Task: estimate the r²SCAN result for ScRuSbO6 [P42nm] (at 300 K).
Answer: median free path ℓ of the phonons that carry heat 91 nm, κ-weighted median phonon speed 3.7 km s⁻¹ and median lifetime of heat-carrying phonons 20 ps

Task: estimate the r²SCAN result for Ag7Te [Fm-3m].
Answer: orbital-resolved DOS at EF for Ag 4d (eV⁻¹ per Ag atom) 0.033, orbital-resolved DOS at EF for Te 5s (eV⁻¹ per Te atom) 0.047 and orbital-resolved DOS at EF for Te 5p (eV⁻¹ per Te atom) 0.43

Task: estimate the LAK result for Nb2Ni2GeSi [Pmc2_1].
Answer: electronic DOS in a window of about ±0.4 eV centered on the Fermi energy 0.582 states/eV per atom

Q: What does r²SCAN give for Sc4ZrCo [P4/mmm]?
A: The unscreened Drude ħω_p is 3.13 eV, the smallest eigenvalue of the unscreened plasma frequency tensor is 2.40 eV, the energy of the lowest-lying plasmon is 7.35 eV, the plasmonic figure of merit −ε′/ε″ at 633 nm is 0.08, the opaque-surface solar absorptance α_sol is 44 % and the daylight transmission at 10 nm thickness is 31 %.

Q: What does r2SCAN+rVV10 with HSE06 band edges give for an O substitutional on P in In2AsP [P-4m2] (Δμ at the growth limit of lowest defect ΔHf)?
A: The defect formation energy at mid-gap is 1.51 eV.

Task: estimate the r2SCAN+rVV10 result for Ca(PF6)2 [P-4m2].
Answer: calculated direct gap Eg^dir 8.79 eV

Task: estimate the r²SCAN result for Hf4C2SbAs [P-6m2].
Answer: imaginary part of the interband dielectric function at 3 eV 11 and imaginary part of the interband dielectric function at 5 eV 11

Task: estimate the r²SCAN result for Mg2IrAg2 [I4/mmm].
Answer: resistivity ρa at T = 300 K 6.6 uOhm cm and electrical resistivity along the c axis at 300 K 5.7 uOhm cm